DFT results

formula  space group  system  functional  remark  result  expt.
AlN  -  vacancy–Zn complex (V$_{Al}$–Zn$_{Al}$)  HSE06 hybrid DFT  Zn_Al–v_Al can rearrange into a lower defect; another spin is within 0.1 eV  magnetic moment (q = 0) 2 μB; magnetic moment (q = -1) 3 μB  -
TiReSe$_4$  P$\bar{3}$m1, No. 164  constrained to the TiReS$_4$ lattice  DFT-LDA  doubtful: the average over energy may be far from the value at the Fermi level itself, and can even change the other way  D(E) averaged from about 0.4 eV below to about 0.4 eV above E$_F$ 0.715 states/eV per atom  -
Li$_2$ErCuBr$_6$  C2, No. 5  -  r2SCAN+rVV10  without LO-TO splitting  top zone-centre optical mode 274 1/cm  -
tetragonal AgYTe$_2$ (100) with a cubic NaF (100) overlayer, lattice match 2  -  -  r2SCAN+rVV10  -  work of separation 0.127 J/m²; shortest distance across the interface 3.31 Å; potential step due to the interface dipole -0.207 eV  -
LiHgPu$_2$O$_8$  Cmmm, No. 65  -  r2SCAN+U  -  μ$_{0M}$ 0.21 T  -
monoclinic CaGa$_4$O$_7$ (110) with a trigonal Ta$_2$C (01$\bar{1}$1) overlayer, lattice match 2  -  -  r2SCAN+rVV10  -  shortest distance across the interface 1.83 Å; potential step due to the interface dipole 0.575 eV  -
CdAsP  I2$_1$2$_1$2$_1$, No. 24  -  a model fitted to full electron-phonon transport (PBEsol, on bands fitted to HSE06's, with spin-orbit coupling)  -  optimal orientation-averaged p-type S²σ from a model fitted to full e-ph matrix elements 22 μW/(cm K²)  -
Bi4V2O11  P-1  Bi vacancy, site 2i at 0.25 0.47 0.66, in the growth that favours it most  r2SCAN with HSE06 band edges  -  formation energy at the VBM for charge state +1 2.46 eV; formation energy at the VBM for charge state -3 7.40 eV  -
La5B4N9  Pbcm  electrons  r2SCAN + SOC  -  maximum power factor per unit relaxation time (PF/τ) at room temperature 9.3 ×10¹⁰ W/(m K² s); maximum power factor per unit relaxation time (PF/τ) at 600 K 16 ×10¹⁰ W/(m K² s); maximum power factor per unit relaxation time (PF/τ) at 900 K 20 ×10¹⁰ W/(m K² s)  -
Ba$_4$Fe$_3$PbO$_{12}$  Im$\bar{3}$m, No. 229  Ca dopant on a Ba site (Ca$_{Ba}$), 1 out of 8  DFT (PBEsol)  doubtful  spin polarization P close to the Fermi level -41.68 %  -
Ca$_2$RhSi$_3$  Fmmm, No. 69  -  r2SCAN meta-GGA  -  Im ε$_{inter}$ at ħω = 0.5 eV 49; Im ε$_{inter}$ at ħω = 0.75 eV 45; Im ε$_{inter}$ at ħω = 1 eV 23; Im ε$_{inter}$ at ħω = 1.25 eV 12; Im ε$_{inter}$ at ħω = 1.5 eV 10; Im ε$_{inter}$ at ħω = 2 eV 11  -
Rh$_2$AgSn$_2$  P4/mbm, No. 127  -  r2SCAN meta-GGA  -  average Bader volume of Rh 17.8 Å3; average Bader volume of Ag 18.6 Å3; average Bader volume of Sn 17.0 Å3  -
Ca3MgO4  Cmmm  electrons  HSE06 + SOC  -  absolute Seebeck coefficient S(T = 600 K) at doping level N = 1e+18 cm⁻³ -583 uV/K; absolute Seebeck coefficient S(T = 600 K) at doping level N = 1e+19 cm⁻³ -386 uV/K; absolute Seebeck coefficient S(T = 600 K) at doping level N = 1e+20 cm⁻³ -206 uV/K; absolute Seebeck coefficient S(T = 600 K) at doping level N = 1e+21 cm⁻³ -85 uV/K  -
LiYI4  C2/m  -  r2SCAN+D3(BJ)  -  conduction-band effective mass 0.79 mₑ  -
NiCr$_2$GeO$_6$  R3, No. 146  -  r2SCAN+U  -  hole eff. mass (ab plane) 8.2 mₑ; hole effective mass along c 3.5 mₑ  -
Li$_5$TaO$_5$  C2/m, No. 12  O monovacancy (V$_{O}$), 4i site at (0.16, 0, 0.82), under the growth conditions most favorable for the defect  r2SCAN with HSE06 band edges  -  formation energy at the VBM for charge state +2 -6.42 eV; formation energy at the VBM for charge state +1 -2.67 eV; formation energy at the VBM for charge state 0 1.81 eV; formation energy at the VBM for charge state -1 6.76 eV; formation energy at the VBM for charge state -2 12.84 eV  -
ScTi$_2$ZnN  P4/mmm, No. 123  -  r2SCAN meta-GGA  -  electric field gradient (EFG) V$_{zz}$ at scandium nuclei -5.69 ×10²¹ V/m²; asymmetry parameter η of the Sc EFG tensor 0.00; magnitude of the Sc quadrupole coupling constant 30.3 MHz; maximum scandium nuclear quadrupole resonance (NQR) frequency 6.49 MHz; electric field gradient (EFG) V$_{zz}$ at titanium nuclei -9.66 ×10²¹ V/m²; asymmetry parameter η of the Ti EFG tensor 0.28  -
glassy Al$_{0.76}$Ti$_{0.24}$O$_{1.62}$  -  -  r2SCAN+rVV10  a learned potential made the glass; this method failed its lab check; its conductivities tend to be low  Allen–Feldman thermal conductivity κ$_{AF}$ at T = 600 K 1.76 W/(m·K)  -
Sc$_3$Pd$_2$Al$_7$  R$\bar{3}$m, No. 166  -  r2SCAN meta-GGA  -  real relative permittivity (n² − k²) at 633 nm 2.5; optical dielectric constant (imaginary part, 633 nm) 20  -
La$_2$Zn$_4$GaGe$_3$  P$\bar{4}$m2, No. 115  -  r2SCAN meta-GGA  -  real relative permittivity (n² − k²) at 633 nm 1.9; optical dielectric constant (imaginary part, 633 nm) 25  -
C$_2$N$_2$O$_6$S$_2$  C2/c, No. 15  -  HSE06+D3(BJ)  doubtful  conduction-band effective mass 5.10 mₑ  -
PdMn  P4/mmm  -  DFT (PBEsol)  -  D(E) averaged from about 0.4 eV below to about 0.4 eV above E$_F$ 0.544 states/eV per atom; Voigt–Reuss–Hill shear modulus 78.64 GPa; VRH Young's modulus 201.4 GPa; maximum site-projected spin moment 3.709 μB; ν$_H$ 0.280; polycrystalline longitudinal sound velocity 5.177 km s⁻¹  PdMn (CuAuI type, P4/mmm): ordered moment = 4.4 μB (for Mn, 298 K, neutron diffraction)
GaAs  -  H–N complex (H$_{i}$–N$_{As}$)  HSE06 hybrid DFT  the host may rearrange around N_As–H_i(-1)  pairing energy (N$_{As}^{×}$ + H$_{i}$′ → (N$_{As}$–H$_{i}$)′, positive if bound) 1.06 eV  -
Gd$_3$Au$_7$Sn$_3$  P6$_3$/m, No. 176  -  r2SCAN meta-GGA  -  gadolinium 5d density of states at the Fermi energy per eV per gadolinium atom 0.68; gadolinium 4f density of states at the Fermi energy per eV per gadolinium atom 0.045; gold 5d density of states at the Fermi energy per eV per gold atom 0.089; tin 5s density of states at the Fermi energy per eV per tin atom 0.043; tin 5p density of states at the Fermi energy per eV per tin atom 0.48  -